Computed values

compound  symmetry  method  remark  result
hexagonal LiPt₄InBi₃  P6̄m2, No. 187  r2SCAN  -  cell volume (9 atoms) 185.1 Å³; volume per atom 20.57 Å³
corundum-type V2O3  R-3c  PBEsol  doubtful  cell volume (hexagonal axes, Z = 6) 280.2 Å³
orthorhombic Pb₃ZnSTe₃  Amm2, No. 38  PET-OMAD-S (machine-learned potential)  -  cell volume (Z = 2) 495.4 Å³
tetragonal Ag₂ZnBr₄  I4̄, No. 82  TM  doubtful: it relaxed to a cell whose proportions differ from the given one's by over 8%  cell volume 388.4 Å³; number of atoms in the cell 14; volume per atom 27.74 Å³
Hf2PtGe  P21/m  r2SCAN  -  cell volume 151.2 Å³; number of formula units Z 2; volume per atom 18.90 Å³
monoclinic BeCd₂Te₃  Cc, No. 9  HSE06  -  cell volume 726.6 Å³; number of atoms in the cell 24
trigonal InGaN₂  P3m1, No. 156  PBE+D3  -  cell volume 55.70 Å³; number of formula units Z 1
NiAl4GeO9  P-1  r2SCAN+U  -  cell volume 265.8 Å³; number of formula units Z 2
Lu6Mg5Ge5O24  I-42d  r2SCAN  -  cell volume 1826 Å³; number of formula units Z 4
Hf3TiP4  P3m1  MACE-MPA-0 (machine-learned potential)  -  cell volume 138.1 Å³; number of formula units Z 1
CoSi2  P-3m1  LDA  -  cell volume (Z = 1) 35.11 Å³
rhombohedral Sc₃CrO₆  R3̄, No. 148  BEEF-vdW  -  cell volume (hexagonal axes) 700.8 Å³; number of formula units Z 6